Calculated properties

Formula	Space group	Case	Functional	Remark	Result
rock-salt RhH	-	-	r²SCAN	-	formation enthalpy 0.05 eV/atom
PNO2F6	Cmmm	under 0.5 GPa	PBEsol+D3	doubtful: it relaxed to a cell whose proportions differ from the given one's by over 8%	lowest ω_opt(Γ) (< 0 if imaginary) 28.34 cm-1
HfTi2Ni3PdAs4	Pm	-	r²SCAN	-	ρλ along the worst axis 232 ×10⁻¹⁶ Ω m²
MgZn2F6	P42/mnm	-	r²SCAN	-	absolute value of the nuclear quadrupole coupling constant of zinc 6.33 MHz; maximum zinc nuclear quadrupole resonance (NQR) frequency 1.90 MHz
CuSrP	F-43m	-	MACE-MPA-0+D3(BJ) (machine-learned potential)	-	lowest ω_opt(Γ) (< 0 if imaginary) 89.48 cm-1
Al8GaAu4La	I4/mmm	-	r²SCAN	-	average Bader volume per La atom 22.3 Å³; average Bader volume per Au atom 36.9 Å³; average Bader volume per Ga atom 26.0 Å³; average Bader volume per Al atom 8.6 Å³
BeCdSi2P4	I-4	Cr on Cd's site	r2SCAN with HSE06 band edges	-	zero-phonon line (ZPL) for electron capture at q = +1 1.34 eV; lattice relaxation energy for electron capture by the +1 charge state 0.14 eV; avg. phonon energy (e⁻ capture at q = +1) 42 meV; lower-bound Huang-Rhys factor for capture of an electron by the defect with charge +1 3.4; classical barrier for nonradiative electron capture in the +1 charge state 2.52 eV; free-to-bound emission peak (radiative electron capture, initial q = +1) 1.20 eV
PdSe2	Pbcn	-	r²SCAN	-	Pd 4d electron count per atom (filled states) 9.0; centre of gravity of the occupied Pd 4d states with respect to the Fermi energy -3.34 eV; Se 4p electron count per atom (filled states) 4.2; centre of gravity of the occupied Se 4p states with respect to the Fermi energy -4.21 eV
PdSm2BaO5	P4/mbm	at a temperature of 600 K	r²SCAN	-	median mean free path of heat carriers 4.9 nm; median phonon group velocity (heat-carrying modes) 2.5 km s⁻¹; κ-weighted median phonon relaxation time 2.2 ps
PbReO4Cl	Pmn21	-	r2SCAN shifted to the HSE06 gap + spin-orbit coupling	-	lowest photon energy with direct absorption coefficient α_dir ≥ 1 μm⁻¹ 4.36 eV; theoretical absorption edge offset above Eg 0.11 eV; lowest photon energy with direct absorption coefficient α_dir ≥ 10 μm⁻¹ 4.49 eV; direct optical absorption coefficient α at λ = 589 nm 0.00 per μm; maximum theoretical PV efficiency for a 0.5-micrometer-thick absorber (direct absorption only) 0.0 %
ReTbB4	Pbam	-	r²SCAN	-	ε1 at 633 nm 8.1; imaginary part of the dielectric function at 633 nm 16
Sn2PbRb2S4	C2/m	-	r2SCAN+rVV10	-	formation enthalpy -0.86 eV/atom
YO	R-3m	-	r²SCAN	-	ε1 at 633 nm 1.7; imaginary part of the dielectric function at 633 nm 10
La5Pb3As	P63/mcm	-	r²SCAN	-	density of states at the Fermi level 0.15 per eV per atom
CrCu3	Pm-3m	-	r²SCAN	not the ground state	density 8.033 g cm⁻³; mean NN distance 2.608 Å; unit cell dimension a 3.688 Å; mean distance between the copper site and the 12 closest atoms 2.608 Å
InCdPS	R3m	-	r2SCAN+rVV10	-	thermal pressure slope ∂Pth/∂T along a at 300 K 0.87 MPa/K; thermal pressure coefficient along the b axis at 300 K 0.87 MPa/K; c-axis thermal pressure coefficient at 300 K 0.85 MPa/K
ordered Sc4.5In1.5N	P-3m1	-	r²SCAN	metallic, and in good metals electrons carry most of the heat	K/G 1.61; vl 5.89 km s⁻¹; transverse sound velocity 3.43 km s⁻¹; mean sound velocity vm 3.81 km s⁻¹; Debye characteristic temperature 422 K; κ_min 0.99 W m-1 K-1
ZnMgGeO4	Imma	-	r²SCAN	-	volume per atom 10.2 Å³/atom
TiZr3Pb4O12	P1	-	r²SCAN	-	stiffness coefficient c24 -9.6 GPa; stiffness coefficient c25 -0.6 GPa; stiffness coefficient c26 -1.6 GPa; stiffness coefficient c34 24.0 GPa; stiffness coefficient c35 0.8 GPa; stiffness coefficient c36 -0.9 GPa
Cu2CdSiTe4(001)/tetragonal BaTiO3(100) stack	-	-	r2SCAN+rVV10	-	work of separation W_sep 0.598 J m⁻²; shortest distance across the interface 1.93 Å; interface dipole (ID) 0.292 eV
NiC6N2H4Br2	Pmc2_1	-	r2SCAN+rVV10	without LO-TO splitting	highest-frequency Γ mode without LO–TO splitting 3221 cm-1
C10H8Br2CdI2N2	P21/c	-	HSE06	-	theoretical E_gap 3.65 eV
AuPdSc	I4mm	-	r²SCAN	-	Sc 3d electron count per atom (filled states) 1.8; centre of gravity of the occupied Sc 3d states with respect to the Fermi energy -2.35 eV; Pd 4d electron count per atom (filled states) 9.4; centre of gravity of the occupied Pd 4d states with respect to the Fermi energy -2.77 eV; Au 5d electron count per atom (filled states) 9.6; centre of gravity of the occupied Au 5d states with respect to the Fermi energy -4.77 eV
IrP4	P21/c	-	HSE06	-	theoretical SOC-corrected band gap 0.00 eV
AcCCl	C2/m	-	r2SCAN+rVV10	-	volume per atom 24.8 Å³/atom
Cu2SrO3	Cmmm	at a temperature of 300 K	r²SCAN	-	lattice heat conductivity 8.3 W m-1 K-1; isotope-pure lattice thermal conductivity (LTC) 8.4 W m-1 K-1; polycrystalline lattice thermal conductivity (100 nm grain size) 5.8 W m-1 K-1; thermal diffusivity α (lattice only) 3.2 mm²/s; volumetric specific heat at constant volume 2.62 MJ/(m³ K); anharmonic phonon line width in % of frequency (heat-capacity-weighted average) 2.3
C6H4CuN4O2	P2_1/c	-	r2SCAN+rVV10 shifted to the HSE06 gap	-	lowest photon energy with direct absorption coefficient α_dir ≥ 1 μm⁻¹ 3.39 eV; theoretical absorption edge offset above Eg 0.18 eV; lowest photon energy with direct absorption coefficient α_dir ≥ 10 μm⁻¹ 3.96 eV; direct optical absorption coefficient α at λ = 589 nm 0.00 per μm; maximum theoretical PV efficiency for a 0.5-micrometer-thick absorber (direct absorption only) 1.6 %
Rb3ErP2O8	P-3m1	n-type conduction	r2SCAN + spin-orbit coupling	-	Seebeck coefficient at 900 K and a carrier concentration of 1e+18 cm⁻³ -537 μV K⁻¹; Seebeck coefficient at 900 K and a carrier concentration of 1e+19 cm⁻³ -340 μV K⁻¹; Seebeck coefficient at 900 K and a carrier concentration of 1e+20 cm⁻³ -159 μV K⁻¹
Co4Fe3Si (001)	I4/mmm	top layer a half layer of FeSi, then 2 Co	r²SCAN	-	isotropic surface stress f (tensile positive) 2.7 N/m
NiPtF6	R-3	-	GW (G₀W₀@r2SCAN)	-	theoretical E_gap 4.54 eV
calcite CaCO3	R-3c	-	DD-PBE0	-	theoretical E_gap 9.09 eV
PtRbAtO6	P312	-	r²SCAN	-	energy separation between the two highest valence bands 0.02 eV